TaNbC$_2$ (space group #123) was studied in PET-OMat-S (machine-learned potential), where its unit cell volume equals 45.31 Å³ and its number of formula units Z equals 1. Cd4HgSe5 (space group R3m) was studied in LDA, where its unit-cell volume (hexagonal axes) equals 829.9 Å³ and its number of atoms in the cell equals 30. Within SevenNet-l3i5 (machine-learned potential), Sc$_2$CS (space group #194) is found to have a unit-cell volume of 124.0 Å³ and a number of atoms in the cell of 8. Within r²SCAN+D3(BJ), AsTeS$_2$ (space group #1) is found to have a unit cell volume of 234.9 Å³ and a number of formula units Z of 2. Within r2SCAN, HfZrO$_4$ (space group #14) is found to have a unit-cell volume of 268.1 Å³ and a number of atoms in the cell of 24. Within PBEsol, Sc$_4$S$_5$Se (space group #12) is found to have a unit cell volume of 427.8 Å³ and a number of atoms in the cell of 20. Within MACE-MPA-0 (machine-learned potential), Fe$_4$HfSi$_3$ (space group #123) is found to have a volume of the unit cell (Z = 1) of 92.06 Å³ and a volume per atom of 11.51 Å³. Within PBE, WTeO$_6$ (space group #99) is found to have a cell volume (8 atoms) of 111.9 Å³. Within rev-vdW-DF2, Ta$_3$Nb$_3$Br$_{16}$ (space group #8) is found to have a volume of the conventional unit cell (44 atoms) of 1132 Å³. Tl2Si2O7 (space group C2/m) was studied in r2SCAN, where its unit cell volume (22 atoms) equals 281.8 Å³. Within PBEsol, BaMgAl2Si (space group Imm2) is found to have a unit cell volume (Z = 2) of 229.8 Å³. Within HSE06, InAlO$_2$ (space group #61) is found to have a conventional cell volume of 994.6 Å³ and a number of formula units Z of 16. Within PBEsol, Cs2Pt3Se4 (space group Fmmm) is found to have a unit cell volume (36 atoms) of 1036 Å³ and a volume per atom of 28.78 Å³. SiC (space group #194) was studied in PET-MAD-S 1.6 (machine-learned potential), where its unit cell volume (4 atoms) equals 33.30 Å³. Within BLYP, Li$_3$TaO$_4$ (space group #12) is found to have a volume of the conventional unit cell (Z = 2) of 160.4 Å³ and a volume per atom of 10.02 Å³. MoSTe (space group #164) was studied in PBE+D3(BJ), where its cell volume V equals 245.2 Å³, its number of atoms in the cell equals 12 and its volume per atom equals 20.44 Å³.